Computed values

Co2PdNi [P-6m2] was studied in GGA-PBEsol, where its min. optical phonon freq. at Γ (imag. as negative) equals 95.53 cm-1.
ZrCdGa2 [P4/mmm] (at 1.5 GPa) was studied in HSE06, where its min. optical phonon freq. at Γ (imag. as negative) equals 116.4 cm-1.